First-principles data

DFT (r2SCAN) run on Ni2 Si2 V1 [Immm] finished: net moment = 0.00 μB per formula unit
r2SCAN+D4 run on Ar1 Cu1 F1 [P4/nmm] finished: net moment = 0.00 μB per formula unit
WC run on CuAu-I-type MnPd finished: net moment = 0.00 μB per formula unit
DFT (r2SCAN) run on Co1 N4 Sc2 V1 [Pmn2_1] finished: net moment = 0.00 μB per formula unit
PBE0 run on Th3O4F4 [Cmmm] finished: net moment = 0.00 μB per formula unit
DFT (r2SCAN) run on F6 Na2 V1 [C2/m] finished: net moment = 1.00 μB per formula unit
DFT (r2SCAN) run on Hf1 N6 Ti5 [C2/m] finished: net moment = 0.00 μB per formula unit
DFT (r2SCAN) run on Ag1 Cd1 Ga1 Te3 [Cm] finished: net moment = 0.00 μB per formula unit
r2SCAN+U run on O6 Re1 Sr2 Ti1 [P4/mmm] finished: net moment = 0.00 μB per formula unit
r2SCAN+rVV10 run on Ba1 Cu1 K1 O6 Te1 [Imm2] finished: net moment = 0.00 μB per formula unit
DFT (r2SCAN) run on Cs1 In1 O2 [I-42d] finished: net moment = 0.00 μB per formula unit
DFT (r2SCAN) run on Cu31 S16 [P1] finished: net moment = 0.00 μB per formula unit
r2SCAN+rVV10 run on Np1 Se6 Sn2 Tl3 [C2/m] finished: net moment = 2.83 μB per formula unit
DFT (r2SCAN) run on L12 TaIr3 [Pm-3m] finished: net moment = 0.00 μB per formula unit
r2SCAN+rVV10 run on Bi1 Na2 Tl1 [Fm-3m] finished: net moment = 0.00 μB per formula unit
PBEsol+SOC run on Au1 Fe1 Ni1 [I4mm] (remark: another spin order may be lower) finished: net moment = 3.34 μB per formula unit
DFT (r2SCAN) run on NaNiPt2O6 [C2/m] (remark: the magnetic order is undecided) finished: net moment = 0.00 μB per formula unit
vdW-DF2 run on Co1 Ir1 Ru4 [P3m1] (remark: another spin order may be lower) finished: net moment = 1.28 μB per formula unit
optB88-vdW run on Ga1 Mn6 Sn5 Zr1 [P-6m2] (remark: other calculations of this phase find no net moment) finished: net moment = 13.41 μB per formula unit
DFT (r2SCAN) run on Cr2 Fe1 O8 Rb1 [C2/m] finished: net moment = 0.00 μB per formula unit
r2SCAN+SOC run on Al1 Mn1 Ni1 Ru1 [F-43m] finished: net moment = 4.07 μB per formula unit
r2SCAN+U run on NiFe2SiO6 [Cmme] finished: net moment = 0.00 μB per formula unit
DFT-PBEsol run on rutile vanadium dioxide finished: net moment = 1.00 μB per formula unit
rev-vdW-DF2 run on Ga1 Rh1 Sr2 [R3m] finished: net moment = 0.00 μB per formula unit
DFT (r2SCAN) run on Au3 Mn1 Ti4 [P4/mmm] (remark: doubtful; another spin order may be lower) finished: net moment = 2.04 μB per formula unit
DFT (r2SCAN) run on Mg1 Te3 [P4_2/mmc] finished: net moment = 0.00 μB per formula unit
vdW-DF-cx run on Ba1 Cu2 Sn2 [C2/m] finished: net moment = 0.00 μB per formula unit
rev-vdW-DF2 run on MoVP2I2 [P-6m2] (remark: another spin order may be lower) finished: net moment = 2.11 μB per formula unit
HSE06+D3(BJ) run on MnF6 [R-3] (remark: another spin order may be lower) finished: net moment = 1.00 μB per formula unit
DFT (r2SCAN) run on Ni3PdPt12 [P4/mmm] finished: net moment = 0.00 μB per formula unit
DFT (r2SCAN) run on Ni4Au3 [I4/mmm] finished: net moment = 0.00 μB per formula unit
r2SCAN+D4 run on Cl3 O3 Sc1 Y2 [Cmme] finished: net moment = 0.00 μB per formula unit